We ran r²SCAN on GeLaO₅Sc in C2/c, No. 15 and found that its volume of the unit cell (Z = 4) is 432.3 Å³. We ran GGA-PBEsol on GePbC in I41md (remark: doubtful: the cell's symmetry or starting geometry may have kept it from a lower structure) and found that its volume of the unit cell (Z = 4) is 240.5 Å³ and its volume per atom is 20.04 Å³. We ran r2SCAN+U on CrO₄Sb in I4₁md, No. 109 and found that its volume of the unit cell is 259.9 Å³ and its number of atoms in the cell is 24. We ran GGA-PBEsol on GeO₇SiY₂ in Cm, No. 8 and found that its volume of the unit cell (22 atoms) is 296.4 Å³.